Crystal	Symmetry	System	lab value	Theory	Remark	Result
MgIn2SnAs4	I-42m	In on Mg's site, in the growth that favours it most	-	r2SCAN+rVV10 with HSE06 band edges	-	formation energy with Fermi level at valence band top (charge +1) -0.64 eV; formation energy with Fermi level at valence band top (charge 0) 0.27 eV
melt-quenched amorphous (HfO<sub>2</sub>)<sub>0.462</sub>(TiO<sub>2</sub>)<sub>0.385</sub>(La<sub>2</sub>O<sub>3</sub>)<sub>0.099</sub>(SiO<sub>2</sub>)<sub>0.055</sub>	-	-	-	r2SCAN+rVV10	a learned potential made the glass; this method failed its lab check; its conductivities tend to be low	Allen-Feldman thermal conductivity (600 K) 0.946 W/(m K)
Ir<sub>2</sub>FeGa(110) surface	Fm-3m, #225	-	-	r2SCAN	-	surface energy 1.92 J/m²
ThB<sub>2</sub>O<sub>5</sub>	C2/c, #15	-	-	r2SCAN	-	nearest neighbours (B–O) 1.36 Å; nearest neighbours (Th–O) 2.34 Å
Ac<sub>2</sub>SI<sub>2</sub>	R-3m, #166	-	-	r2SCAN+rVV10	-	absorption of a small sphere in water (400 to 700 nm) 24 μm²/μm³; absorption of a small sphere in water (700 to 1350 nm) 19 μm²/μm³
La<sub>5</sub>ON<sub>4</sub>	Immm, #71	-	-	r2SCAN	-	interband ε2 (0.5 eV) 5.2; interband ε2 (0.75 eV) 1.3; interband ε2 (1 eV) 0.48; interband ε2 (1.25 eV) 0.26; interband ε2 (1.5 eV) 0.32; interband ε2 (2 eV) 2.0
NH<sub>3</sub>	P2<sub>1</sub>3, #198	-	density 800 kg/m³ (solid, solid cryogen)	r2SCAN+rVV10	-	energy above hull 0.0 meV/atom; cohesive energy 3.32 eV/atom; density 0.97 g/cm³
EuCoOS	P63mc	-	-	r2SCAN	-	vibrational free energy (50 K) 42 meV/atom; vibrational free energy (100 K) 39 meV/atom; vibrational free energy (200 K) 23 meV/atom; vibrational free energy (298 K) -2 meV/atom; vibrational free energy (600 K) -120 meV/atom; vibrational free energy (1000 K) -335 meV/atom
Suzuki-type Li<sub>6</sub>MgBr<sub>8</sub>	-	holes	-	HSE06 with spin–orbit coupling	-	Seebeck coefficient at 300 K (doping 1e+18 per cm³) 652 μV/K; Seebeck coefficient at 300 K (doping 1e+19 per cm³) 454 μV/K; Seebeck coefficient at 300 K (doping 1e+20 per cm³) 261 μV/K; Seebeck coefficient at 300 K (doping 1e+21 per cm³) 98 μV/K
YZr<sub>2</sub>	Cmcm, #63	-	-	r2SCAN	-	states at the Fermi level 0.94 per eV per atom
rock-salt HfC	-	-	-	r2SCAN	-	absorption of a small sphere in water (400 to 700 nm) 17 μm²/μm³; absorption of a small sphere in water (700 to 1350 nm) 6.9 μm²/μm³
nickelbischofite (NiCl<sub>2</sub>·6H<sub>2</sub>O)	-	-	-	r2SCAN+U+rVV10	-	electrons per atom (filled shells, Cl 3p) 5.6; band centre from the valence band top (filled shells, Cl 3p) -1.10 eV
quadruple perovskite LuCu<sub>3</sub>Fe<sub>4</sub>O<sub>12</sub>	-	-	-	r2SCAN+U	-	field gradient's asymmetry (Fe) 0.00; field gradient Vzz (O) 8.25 ×10²¹ V/m²; field gradient's asymmetry (O) 0.91; quadrupole coupling size (O) 5.10 MHz; highest NQR line (O) 1.37 MHz
Zr2Fe3Ru	P63/mmc	-	-	r2SCAN	-	energy of formation -0.26 eV per atom
SrBeSbH	P3m1, #156	-	-	LDA	-	static permittivity 13.7
SrPdSnGe<sub>2</sub>(101) surface	I4mm, #107	terminated by Sr over Ge and, on the other side, terminated by Ge over Sn	-	r2SCAN	-	mean surface energy 0.86 J/m²; mean tensile surface stress averaged over directions 1.1 N/m
MgUF6	Fm-3m	-	-	r2SCAN+U	-	magnetisation 0.16 T
Sm(SO<sub>4</sub>)(OH)	P2<sub>1</sub>/c, #14	-	-	r2SCAN	-	quadrupole coupling size (S) 2.80 MHz; highest NQR line (S) 1.46 MHz
Ag<sub>6</sub>BiF<sub>12</sub>(001) surface	P-1, #2	terminated by Ag over F and AgF	-	r2SCAN	-	surface energy 0.29 J/m²
Y<sub>3</sub>Cu<sub>2</sub>Ga<sub>7</sub>	R-3m, #166	-	-	r2SCAN	-	interband ε2 (0.5 eV) 40; interband ε2 (0.75 eV) 27; interband ε2 (1 eV) 22; interband ε2 (1.25 eV) 28; interband ε2 (1.5 eV) 32; interband ε2 (2 eV) 33
C<sub>18</sub>H<sub>12</sub>ClCu<sub>2</sub>N<sub>4</sub>O<sub>2</sub>	Ama2, #40	-	-	r2SCAN+rVV10	-	net moment 0.03 μB per atom
ZnLi<sub>3</sub>	Pm-3m, #221	on the lattice of ZnAg3	-	HSEsol	-	lowest optical phonon at the zone centre (negative if imaginary) 188.3 cm⁻¹
TiNiSi2	Pmn21	-	-	PBEsol	-	density of states within about 0.2 eV of the Fermi level 0.369 states/eV per atom
Rb2Ga2PbSn	P4mm	-	-	PBEsol	-	energy of formation -0.17 eV per atom